* Cs4 F12 K1 Zn3 in Im-3m: r2SCAN states at the Fermi level per eV per atom of its element (Zn 3d) 0.55, states at the Fermi level per eV per atom of its element (F 2p) 0.32
* Ca8SnGe2 in C2/m: r2SCAN electrons per atom (filled shells, Sn 5s) 1.7, band centre from the Fermi level (filled shells, Sn 5s) -7.41 eV, electrons per atom (filled shells, Sn 5p) 4.3, band centre from the Fermi level (filled shells, Sn 5p) -1.93 eV, electrons per atom (filled shells, Ge 4s) 1.7, band centre from the Fermi level (filled shells, Ge 4s) -8.33 eV
* BiAlCrO6 in P42nm, at 300 K: r2SCAN frequency below which heat is carried in 100 nm grains (50%) 95 cm-1, frequency below which heat is carried in 100 nm grains (90%) 293 cm-1
* Rb2USe3S in Immm: r2SCAN+rVV10 elastic constant (C11) 94.9 GPa, elastic constant (C12) 11.5 GPa, elastic constant (C13) 13.2 GPa, elastic constant (C22) 93.9 GPa, elastic constant (C23) 9.8 GPa, elastic constant (C33) 46.2 GPa